r2SCAN predicts that As2BaGa2O7 (R32) has an E_hull of 0.0 meV atom⁻¹, an E_coh per atom of 4.80 eV per atom and a ρ of 4.31 g cm⁻³. r²SCAN with HSE06 band edges predicts that Bi_Cs in BiCs5Mo4O16 (C2/c) (4e Wyckoff site, (x, y, z) = (0, 0.06, 0.25)) (remark: further charges may be stable) has a no. of unpaired e⁻ (charge +4) of 0.00, a no. of unpaired e⁻ (charge +2) of 0.00, a no. of unpaired e⁻ (charge +1) of 1 and a no. of unpaired e⁻ (charge 0) of 0.00.